First-principles data

Task: estimate the r2SCAN meta-GGA result for Cu<sub>2</sub>Ta<sub>4</sub>O<sub>11</sub> (C2/c).
Answer: electron Frohlich coupling 3.04, electron polaron binding 193 meV, electron polaron mass 2.8 m_e, hole Frohlich coupling 2.98, hole polaron binding 188 meV and hole polaron mass 2.7 m_e

Task: estimate the r2SCAN meta-GGA result for Ba<sub>5</sub>Zn<sub>2</sub>(BO<sub>3</sub>)<sub>4</sub>F<sub>2</sub> (C2/c).
Answer: electron Frohlich coupling 3.26, electron polaron binding 156 meV, electron polaron mass 1.2 m_e, hole Frohlich coupling 17.4 and mean longitudinal polar phonon 46 meV

Task: estimate the r2SCAN+rVV10 and r2SCAN result for Ba<sub>4</sub>GeSiS<sub>8</sub> (Pmc2<sub>1</sub>).
Answer: electron Frohlich coupling 3.32, electron polaron binding 83 meV and mean longitudinal polar phonon 23 meV

Task: estimate the r2SCAN+rVV10 and r2SCAN result for CsCd<sub>4</sub>As<sub>3</sub> (P4/mmm).
Answer: electron Frohlich coupling 0.403, electron polaron binding 7.3 meV, hole Frohlich coupling 0.777, hole polaron binding 15 meV and mean longitudinal polar phonon 18 meV

Task: estimate the r2SCAN meta-GGA result for Sr<sub>2</sub>Sc<sub>2</sub>O<sub>5</sub> (C2/m).
Answer: electron Frohlich coupling 2.71, electron polaron binding 188 meV, electron polaron mass 1.6 m_e, hole Frohlich coupling 4.04, hole polaron binding 285 meV and mean longitudinal polar phonon 66 meV

Task: estimate the r2SCAN meta-GGA result for rock-salt rubidium fluoride (Fm-3m).
Answer: electron Frohlich coupling 4.53, electron polaron binding 164 meV, electron polaron mass 1.5 m_e, hole Frohlich coupling 14.0 and mean longitudinal polar phonon 34 meV

Task: estimate the r2SCAN meta-GGA result for Ag<sub>2</sub>Cr<sub>2</sub>O<sub>7</sub> (silver bichromate) (P-1).
Answer: electron Frohlich coupling 4.16, electron polaron binding 111 meV, electron polaron mass 12 m_e, hole Frohlich coupling 3.10, hole polaron binding 82 meV and hole polaron mass 4.6 m_e

Task: estimate the r2SCAN meta-GGA result for LaBiO<sub>2</sub>Te (I4mm).
Answer: electron Frohlich coupling 1.10, electron polaron binding 33 meV, electron polaron mass 0.27 m_e, hole Frohlich coupling 2.45 and hole polaron binding 75 meV

Task: estimate the r2SCAN meta-GGA result for KCa<sub>2</sub>(HPO<sub>4</sub>)(H<sub>2</sub>PO<sub>4</sub>)<sub>3</sub>·2H<sub>2</sub>O (P1).
Answer: electron Frohlich coupling 3.39, electron polaron binding 224 meV, electron polaron mass 1.1 m_e and mean longitudinal polar phonon 63 meV

Task: estimate the r2SCAN meta-GGA result for CsIO3 (R3m).
Answer: electron Frohlich coupling 3.08, electron polaron binding 93 meV, electron polaron mass 1.3 m_e, hole Frohlich coupling 3.99, hole polaron binding 123 meV and hole polaron mass 3.0 m_e

Task: estimate the r2SCAN+rVV10 and r2SCAN result for CsLuS2 (P63/mmc).
Answer: electron Frohlich coupling 1.69, electron polaron binding 57 meV and electron polaron mass 0.64 m_e

Q: What does r2SCAN meta-GGA give for grossular (Ca<sub>3</sub>Al<sub>2</sub>Si<sub>3</sub>O<sub>12</sub>)?
A: The electron Frohlich coupling is 2.18, the electron polaron binding is 190 meV, the electron polaron mass is 0.95 m_e, the hole Frohlich coupling is 6.62 and the mean longitudinal polar phonon is 85 meV.